DFT results

| Compound | Space group | Functional | Remark | Result |
|---|---|---|---|---|
| InAlSbP | Cm, No. 8 | LDA | - | unit cell volume 633.6 Å³; number of formula units Z 6 |
| In3GaAlSb5 | R3m | HSE06 | - | unit cell volume (hexagonal axes, 30 atoms) 979.5 Å³ |
| Cr3Mo2WB6 | C2 | PBEsol | - | volume of the unit cell (24 atoms) 221.6 Å³; volume per atom 9.233 Å³ |
| wurtzite indium mononitride | P6$_3$mc, No. 186 | WC | - | cell volume V 63.49 Å³; number of formula units Z 2 |
| C$_{12}$H$_{20}$Cl$_2$PdS$_2$ | P$\bar{1}$, No. 2 | r²SCAN+rVV10 | - | cell volume V 697.1 Å³; number of formula units Z 2 |
| Fe2SnGe | P6/mmm | r2SCAN | - | volume of the unit cell 400.3 Å³; number of formula units Z 6 |
| orthorhombic silicon diarsenide | Pbam, No. 55 | r²SCAN+rVV10 | - | cell volume V 556.8 Å³; number of formula units Z 8 |
| SrBiPuO$_6$ | P$\bar{3}$1c, No. 163 | r2SCAN | - | unit cell volume (18 atoms) 297.5 Å³ |
| MnFe$_3$Co | I4mm, No. 107 | PBEsol | doubtful: the cells may be in different spin or electronic states, so their differences needn't come from the stated change | conventional cell volume (Z = 2) 108.6 Å³ |
| Ca$_5$Al$_2$As$_2$S$_5$ | P3m1, No. 156 | r2SCAN | - | conventional cell volume (Z = 1) 324.2 Å³ |
| Cs$_2$OsO$_2$Cl$_4$ | C2/m, No. 12 | r²SCAN+D3(BJ)-ATM | - | conventional cell volume (Z = 2) 478.8 Å³; volume per atom 26.60 Å³ |
| RbLiScBr$_5$ | C2/c, No. 15 | r²SCAN+rVV10 | - | unit cell volume 1007 Å³; number of atoms in the cell 32 |
| BaCaSb | I4/mmm | r²SCAN+rVV10 | - | volume of the unit cell 446.6 Å³; number of atoms in the cell 12 |
| ilmenite-type LiTaO3 | R-3 | PBEsol | - | unit cell volume (hexagonal axes, 30 atoms) 333.7 Å³; volume per atom 11.12 Å³ |
| InGaTe$_3$ | Cc, No. 9 | HSE06 | - | volume of the unit cell (Z = 4) 697.2 Å³ |
| face-centered cubic platinum | - | GFN1-xTB (tight binding) | - | volume of the unit cell (4 atoms) 69.25 Å³ |
| 4H-barium manganese trioxide | P6$_3$/mmc, No. 194 | r²SCAN+U | - | unit cell volume (20 atoms) 254.8 Å³ |
| Na$_3$VAs$_2$Cl$_2$ | Fmm2, No. 42 | PBE | - | conventional cell volume (32 atoms) 951.2 Å³; volume per atom 29.72 Å³ |
| Sc$_4$Pd$_3$Zn | P4/mmm, No. 123 | optB88-vdW | - | unit cell volume 143.8 Å³; number of atoms in the cell 8 |
| SrMg$_2$Bi$_2$ | P$\bar{3}$m1, No. 164 | PBE | - | unit cell volume (Z = 1) 164.8 Å³; volume per atom 32.95 Å³ |
| KNaPb$_7$ | P3m1, No. 156 | PET-OMat-S (machine-learned potential) | - | unit-cell volume (Z = 1) 325.8 Å³; volume per atom 36.20 Å³ |
| Cu$_3$Ni$_3$Sn$_2$ | Fmmm, No. 69 | vdW-DF2 | - | volume of the unit cell 482.8 Å³; number of formula units Z 4 |
| AuBiTe | C2/c, No. 15 | PET-OMAD-S (machine-learned potential) | doubtful: it relaxed to a cell whose proportions differ from the given one's by over 8% | unit cell volume (Z = 8) 650.1 Å³; volume per atom 27.09 Å³ |
| Ti$_5$MoSb$_2$ | P$\bar{4}$m2, No. 115 | r2SCAN | - | volume of the unit cell 137.8 Å³; number of formula units Z 1 |
| Li$_{18}$Ga$_5$Si$_3$ | P3m1, No. 156 | PBE | - | unit cell volume (Z = 1) 417.4 Å³ |
| osarsite (OsAsS) | P2$_1$/c, No. 14 | r2SCAN | - | unit cell volume (Z = 4) 196.8 Å³ |
| CoMnTiO$_4$ | Imma, No. 74 | r²SCAN+U | - | unit cell volume (28 atoms) 315.3 Å³ |
| chalcopyrite cadmium tin diarsenide | - | B3LYP | - | cell volume 478.2 Å³; number of formula units Z 4; volume per atom 29.89 Å³ |
| BaAu$_5$Ga$_2$ | Immm, No. 71 | r2SCAN | - | unit cell volume (Z = 2) 340.6 Å³ |
| MgZn$_2$O$_3$ | Imm2, No. 44 | r2SCAN | - | cell volume 142.0 Å³; number of formula units Z 2 |
| Ta$_4$CN$_2$ | I4/mmm, No. 139 | PET-MAD-S 1.6 (machine-learned potential) | - | cell volume V (Z = 2) 168.2 Å³ |
| SmCrS$_3$ | Pnma, No. 62 | r²SCAN+rVV10 | - | unit cell volume (Z = 4) 371.4 Å³ |